Compound  Method  Remark  Vibrational entropy at 300 K [k_B per atom]  Zero-point energy (ZPE) [meV/atom]
amorphous La2O3-SrO (40.8 mol% La2O3, balance SrO)  r²SCAN+rVV10  a learned potential made the glass  3.42  44.6
amorphous SiO2-CaO-B2O3 (32.4 mol% CaO and 11.7 mol% B2O3, balance SiO2)  r²SCAN+rVV10  a learned potential made the glass  1.90  98.7
amorphous Sb40Ge24Se36  r²SCAN+rVV10  a learned potential made the glass  5.20  23.4
amorphous Al51Ca49 oxide  r²SCAN+rVV10  a learned potential made the glass  2.12  76.0
amorphous Ge40Si23S37  r²SCAN+rVV10  a learned potential made the glass  3.46  44.6
amorphous Al73Si16Ti11 oxide  r²SCAN+rVV10  a learned potential made the glass  1.66  91.7
amorphous Fe56P18Si16Ta10  r2SCAN  a learned potential made the glass  3.27  42.6
amorphous Al0.78Hf0.12Sr0.1O1.51  r²SCAN+rVV10  a learned potential made the glass  1.86  84.5
amorphous W58Ir25Fe17  r2SCAN  a learned potential made the glass; some cells are partly ordered  4.49  26.9
amorphous Ge0.2P0.1Se0.7  r²SCAN+rVV10  a learned potential made the glass  4.71  30.2
amorphous SnO2-In2O3-ZrO2 (31.2 mol% ZrO2 and 15.6 mol% In2O3, balance SnO2)  r²SCAN+rVV10  a learned potential made the glass  2.41  66.6
amorphous Al2O3-SiO2-Ta2O5 (37.4 mol% SiO2 and 13.8 mol% Ta2O5, balance Al2O3)  r²SCAN+rVV10  a learned potential made the glass  1.79  90.5